1. trigonal PbSi<sub>2</sub> (P3m1, #156): PET-OMat-S (machine-learned potential) unit cell volume 314.2 Å³, number of formula units Z 4
2. cubic tin disulfide (Fd-3m, #227): PET-OMAD-S (machine-learned potential) unit-cell volume 1100 Å³, number of formula units Z 16